With DFT-r2SCAN, we obtain for Ca$_{3}$Th$_{2}$HfP$_{6}$ [No. 12] a mean Bader charge (Ca) of 1.45 e, a mean Bader charge (Th) of 2.08 e, a mean Bader charge (Hf) of 2.00 e and a mean Bader charge (P) of -1.75 e.

Calculations on C$_{14}$H$_{15}$NO$_{4}$ [No. 15] with r2SCAN+rVV10 yield a mean Bader charge (C) of 0.21 e, a mean Bader charge (H) of 0.22 e, a mean Bader charge (O) of -1.27 e and a mean Bader charge (N) of -1.20 e.

Calculations on La$_{12}$Cu$_{10}$O$_{31}$ [No. 5] with DFT-r2SCAN yield a mean Bader charge (La) of 2.14 e, a mean Bader charge (Cu) of 1.16 e and a mean Bader charge (O) of -1.20 e.

With DFT-r2SCAN, we obtain for Zn$_{2}$SnSiP$_{4}$ [No. 82] a mean Bader charge (Zn) of 0.67 e, a mean Bader charge (Sn) of 1.05 e, a mean Bader charge (Si) of 2.10 e and a mean Bader charge (P) of -1.12 e.

Calculations on SrZnSi$_{2}$ [No. 63] with DFT-r2SCAN yield a mean Bader charge (Sr) of 1.36 e, a mean Bader charge (Zn) of -0.07 e and a mean Bader charge (Si) of -0.64 e.

With DFT-r2SCAN, we obtain for YRh2Al3 [P6/mmm] a mean Bader charge (Y) of 1.69 e, a mean Bader charge (Rh) of -2.91 e and a mean Bader charge (Al) of 1.38 e.

With DFT-r2SCAN, we obtain for Zn$_{3}$Ga$_{4}$Al [No. 166] a mean Bader charge (Zn) of 0.03 e, a mean Bader charge (Ga) of -0.24 e and a mean Bader charge (Al) of 0.85 e.

Calculations on Ni$_{2}$Rh [No. 63] with DFT-r2SCAN yield a mean Bader charge (Ni) of 0.13 e and a mean Bader charge (Rh) of -0.26 e.

Calculations on CsRbY$_{2}$S$_{4}$ [No. 187] with r2SCAN+rVV10 yield a mean Bader charge (Cs) of 0.78 e, a mean Bader charge (Rb) of 0.80 e, a mean Bader charge (Y) of 2.04 e and a mean Bader charge (S) of -1.42 e.

Calculations on V$_{8}$Mo$_{3}$ [No. 12] with DFT-r2SCAN yield a mean Bader charge (V) of 0.35 e and a mean Bader charge (Mo) of -0.95 e.

With DFT-r2SCAN, we obtain for niobium arsenide [No. 62] a mean Bader charge (Nb) of 1.11 e and a mean Bader charge (As) of -1.11 e.

With r2SCAN+rVV10, we obtain for Zr3NbTe8 [R-3m] a mean Bader charge (Zr) of 1.71 e, a mean Bader charge (Nb) of 1.32 e and a mean Bader charge (Te) of -0.81 e.